DFT results

We ran r2SCAN+rVV10 on GeSb (R-3m) and found that its NN Ge–Ge separation is 2.44 Å and its NN Ge–Sb separation is 2.66 Å.
We ran r²SCAN on SrPtAl9 (P63/mmc) and found that its NN Pt–Al separation is 2.57 Å and its NN Sr–Al separation is 3.40 Å.
We ran r²SCAN on W2InAgO8 (C2/c) and found that its NN W–O separation is 1.78 Å, its NN In–O separation is 2.13 Å and its NN Ag–O separation is 2.28 Å.
We ran r²SCAN on IrCo2 (Pnma) and found that its NN Co–Ir separation is 2.54 Å.
We ran r²SCAN on ordered Ni3Sn0.25Ge0.75 (P4/mmm) and found that its NN Ni–Ge separation is 2.48 Å, its NN Ni–Ni separation is 2.49 Å and its NN Ni–Sn separation is 2.53 Å.
When PtNi3La2Si4 (P-4m2) is calculated with r²SCAN, the NN Ni–Si separation is 2.36 Å, the NN Pt–Si separation is 2.43 Å and the NN La–Si separation is 3.14 Å.
We ran r²SCAN on Ta4Mo5 (I4/mmm) and found that its NN Ta–Mo separation is 2.74 Å and its NN Mo–Mo separation is 2.78 Å.
When C14H18N4 (Pc) is calculated with r2SCAN+rVV10, the NN H–N separation is 1.03 Å, the NN C–H separation is 1.08 Å, the NN C–N separation is 1.29 Å, the NN N–N separation is 1.37 Å and the NN C–C separation is 1.38 Å.